Calculated properties

[r²SCAN+rVV10] trigonal Mn2 P1 S6 (space group P-31m, trigonal): E_hull = 34 meV/atom, energy of cohesion = 3.82 eV atom⁻¹, density ρ = 3.42 g/cm3
[HSE06] ZrPd2O6 (space group P-31m): calculated E_g (direct) = 2.899 eV, isotropic shear modulus μ (Hill approximation) = 101.1 GPa, Young's modulus (Voigt–Reuss–Hill average) = 264.2 GPa, C11 = 377.8 GPa, C12 = 177.1 GPa, C13 = 180.2 GPa
[r²SCAN+rVV10] tetragonal Ca1 Cu2 O4 (space group I4_1/a, tetragonal): κ_L along a at room temperature (BTE, r2SCAN) = 17.04 W/m-K, b-axis κ_l at room temperature obtained by solving the BTE with the r²SCAN functional = 17.04 W/m-K, lattice thermal conductivity along [001] at room temperature obtained by solving the BTE with r2SCAN force constants = 22.09 W/m-K, phonon mean-free-path at a normalised accumulated thermal conductivity of 0.5 at room temperature (Peierls–Boltzmann equation, r²SCAN) = 64.9 nm, average lattice thermal conductivity κ_L at room temperature without isotope scattering (Boltzmann transport equation, r2SCAN) = 18.97 W/m-K, 4-phonon to total scattering rate ratio for heat-carrying modes (phonon BTE, r2SCAN, 300 K) = 3.4 %
[r²SCAN+rVV10] tetragonal Ag1 La1 Te2 (space group P-42_1m, tetragonal): effective mass of holes in the a–b plane = 0.68 m₀, hole effective mass along the c axis = 0.39 m₀
[r²SCAN] orthorhombic Ca1 S3 Y2 (space group Immm, orthorhombic): ε_2^inter(3 eV) = 0.77, ε_2^inter(5 eV) = 3.8
[r²SCAN] tetragonal Ag1 Fe1 La2 N1 (space group P4/mmm, tetragonal): EFG tensor eigenvalue V_zz for La = -21.5 ×10²¹ V/m², EFG asymmetry parameter η at the La site = 0.20, abs(C_Q) for La = 107 MHz, position of the highest-frequency peak in the lanthanum NQR spectrum = 22.8 MHz, EFG tensor eigenvalue V_zz for Fe = -6.94 ×10²¹ V/m², EFG asymmetry parameter η at the Fe site = 0.00
[SevenNet-l3i5 (machine-learned potential)] hexagonal As2 Ba1 Ti1 (space group P6_3/mmc, hexagonal): K_0 = 62 GPa
[r²SCAN] rhombohedral Hf1 O6 Sr4 (space group R-3c, rhombohedral): effective mass of holes in the a–b plane = 5.3 m₀, hole effective mass along the c axis = 5.4 m₀
[PBEsol + spin-orbit coupling] ε-tantalum nitride (space group P-62m, hexagonal): resistivity ρ_a at room temperature = 12 micro-ohm cm, ρ_c(300 K) = 12 micro-ohm cm; vs experiment: resistivity = 128 μΩ cm (ε)
[r²SCAN] monoclinic Mg3 Mn1 N6 Ta2 (space group C2/m, monoclinic): average Bader charge of Mg = 1.73 e, average Bader charge of Mn = 1.37 e, average Bader charge of Ta = 2.56 e, average Bader charge of N = -1.94 e
[r²SCAN] rhombohedral Ag1 La3 Ni8 (space group R3m, rhombohedral): second-order elastic constant C11 = 173 GPa, second-order elastic constant C12 = 96.5 GPa, second-order elastic constant C13 = 83.5 GPa, second-order elastic constant C33 = 176 GPa, second-order elastic constant C44 = 31.6 GPa, second-order elastic constant C14 = -5.8 GPa
[r²SCAN+U] monoclinic Ag2 Co1 F6 (space group P2_1/c, monoclinic): max. atomic-sphere spin moment m_s = 3.06 Bohr magnetons, altermagnetic stabilisation energy, min E_other − min E_AM = -7.2 meV per magnetic atom
[r²SCAN+rVV10] tetragonal Au2 Bi1 Y2 (space group P4/mbm, tetragonal): resistivity–mean free path product along the worst axis = 31.7 ×10⁻¹⁶ Ω m²
[r²SCAN] orthorhombic Au5 Cu5 La2 (space group Pmmm, orthorhombic): mean imaginary part of the interband dielectric function from 800 to 2500 nm = 34
[PBEsol] rhombohedral Cd1 Mg3 S1 Te3 (space group R3m, rhombohedral): formation energy from the elements = -0.81 eV atom⁻¹
[r²SCAN] gamma-tellurium dioxide, calculated at 600 K: lattice heat conductivity = 1.4 W/m-K, k_L (no isotope scattering) = 1.4 W/m-K, lattice thermal conductivity at a grain size of 100 nm = 1.2 W/m-K, lattice thermal diffusivity = 0.59 mm²/s, heat capacity at constant volume (C_v) = 2.43 MJ/(m³ K), heat-capacity-weighted anharmonic linewidth (% of frequency) = 6.7